Computed values

* Fe4AlSi3 in R-3m: DFT (r2SCAN) unit-cell volume (hexagonal axes, 24 atoms) 249.1 Å³
* NaAlSiSe4 in I-4: SCAN cell volume (Z = 2) 363.7 Å³